Calculated properties

Compound & Symmetry & Case & Functional & Remark & Result \\
\hline
cubic ordered In$_{0.75}$Al$_{0.25}$Sb & P$\bar{4}$3m & point defect $\mathrm{Sb_{Al}}$, in the growth regime where the defect forms most readily & r2SCAN+rVV10 with HSE06 band edges & - & formation energy with Fermi level in mid gap 1.27 eV \\
antiferroelectric Pb$_2$MgWO$_6$ & - & - & r2SCAN meta-GGA & - & field gradient Vzz (W) 13.7 ×10²¹ V/m²; field gradient's asymmetry (W) 0.57 \\
orthorhombic La$_3$Au$_2$Zn$_2$Ge$_4$ & Immm & - & r2SCAN meta-GGA & - & states at the Fermi level per eV per atom of its element (La 5d) 0.83; states at the Fermi level per eV per atom of its element (La 4f) 0.078; states at the Fermi level per eV per atom of its element (Au 5d) 0.085; states at the Fermi level per eV per atom of its element (Zn 3d) 0.012; states at the Fermi level per eV per atom of its element (Ge 4s) 0.009; states at the Fermi level per eV per atom of its element (Ge 4p) 0.20 \\
Bi2Ge2Se5 & P-3m1 & (0001) surface & r2SCAN+D4 & - & surface ionization energy 5.68 eV \\
hexagonal V$_4$ZnGeC$_2$ & P$\bar{6}$m2 & - & r2SCAN meta-GGA & - & field gradient Vzz (Zn) -6.83 ×10²¹ V/m²; field gradient's asymmetry (Zn) 0.00; quadrupole coupling size (Zn) 20.1 MHz; highest NQR line (Zn) 6.04 MHz; field gradient Vzz (Ge) -18.2 ×10²¹ V/m²; field gradient's asymmetry (Ge) 0.00 \\
trigonal Ba$_3$FeSn$_2$O$_9$ & P$\bar{3}$m1 & at 5 gigapascals & r2SCAN meta-GGA & - & lattice constant a 5.703 Å; lattice constant c 6.996 Å; density 7.155 g/cm³; mean distance to the nearest neighbour 2.155 Å; shortest distance from O to its first shell of neighbours 1.951 Å; longest distance from O to its first shell of neighbours 2.066 Å \\
orthorhombic ScPt & Pnma & - & r2SCAN meta-GGA & - & field gradient Vzz (Sc) 2.39 ×10²¹ V/m²; field gradient's asymmetry (Sc) 0.66; quadrupole coupling size (Sc) 12.7 MHz; highest NQR line (Sc) 2.60 MHz \\
tetragonal LaCuPF & P4/nmm & - & r2SCAN meta-GGA & - & calculated band gap 0.00 eV \\
SbBr11 & P-1 & - & r2SCAN+rVV10 & - & cohesive energy 1.80 eV/atom; density 4.16 g/cm³; formation energy with spin-orbit coupling -0.208 eV/atom \\
tetragonal CuZrP$_2$ & P4/nmm & - & DFT (PBEsol) & - & density of states within about 0.2 eV of the Fermi level 0.330 states/eV per atom; shear modulus (Hill average) 71.72 GPa; Young's modulus (Hill average) 185.7 GPa; elastic constant C11 250.6 GPa; elastic constant C12 103.7 GPa; elastic constant C13 104.1 GPa \\
tetragonal AgInGeTe$_4$ & I$\bar{4}$ & point defect $\mathrm{In_{Ag}}$, in the growth regime where the defect forms most readily & r2SCAN+rVV10 with HSE06 band edges & - & formation energy with Fermi level in mid gap 1.20 eV \\
rhombohedral YC & R$\bar{3}$m & with the lattice vectors of YB & DFT (PBEsol) & - & lowest optical phonon at the zone centre (negative if imaginary) -459.7 cm⁻¹ \\
tetragonal Tl$_4$Sr$_8$RhNb$_{10}$ReO$_{40}$ & P4/m & - & r2SCAN meta-GGA & - & net magnetic moment 0.00 μB per atom \\
triclinic Fe$_5$W(PO$_4$)$_6$ & P1 & - & r2SCAN+U & - & formation energy -2.21 eV per atom \\
TiSe3 & P21/m & - & r2SCAN+rVV10 & - & calculated least direct gap slope with log volume -0.69 eV; hydrostatic bulk modulus 34.4 GPa \\
RbK2ScCl6 & R-3 & +1.5% uniaxial strain along [11-20], other dimensions held & r2SCAN meta-GGA & - & lowest optical phonon at the zone centre (negative if imaginary) 58.05 cm⁻¹; mean electronic relative permittivity 2.425; long-wavelength refractive index (mean over directions) 1.557 \\
Ni6AuIn4Bi & P-6m2 & - & HSE06 hybrid DFT & - & density of states within about 0.4 eV of the Fermi level 0.353 states/eV per atom \\
cubic Co$_5$FeS$_8$ & F$\bar{4}$3m & - & r2SCAN meta-GGA & - & site moments (Fe) 2.98 μB \\
orthorhombic CePS & Pnma & - & r2SCAN meta-GGA & - & electrons per atom (filled shells, Ce 5d) 1.9; electrons per atom (filled shells, Ce 4f) 1.2; band centre from the Fermi level (filled shells, Ce 4f) -0.54 eV; electrons per atom (filled shells, P 3p) 3.4; electrons per atom (filled shells, S 3p) 4.6; band centre from the Fermi level (filled shells, S 3p) -3.45 eV \\
orthorhombic RhCo$_3$Ni$_2$ & Amm2 & - & SevenNet-0 (machine-learned potential) & without LO-TO splitting & highest zone-center phonon frequency 294 cm⁻¹ \\
rhombohedral Sc$_4$Pt$_2$CuAu & R$\bar{3}$m & - & r2SCAN meta-GGA & - & bulk modulus 126 GPa \\
orthorhombic ordered ZnTe$_{0.8}$S$_{0.2}$ & Imm2 & electrons & r2SCAN with spin–orbit coupling & - & highest power factor over relaxation time (with a coefficient of at least 100 microvolt per K, 300 K) 1.5 ×10¹⁰ W/(m K² s); highest power factor over relaxation time (with a coefficient of at least 100 microvolt per K, 600 K) 4.0 ×10¹⁰ W/(m K² s) \\
L12 TiIr$_3$ & - & - & r2SCAN meta-GGA & - & states at the Fermi level per eV per atom of its element (Ti 3d) 0.36; states at the Fermi level per eV per atom of its element (Ir 5d) 0.66 \\
Y3RhCu3 & C2/m & - & r2SCAN meta-GGA & - & volume 20.2 Å³ per atom \\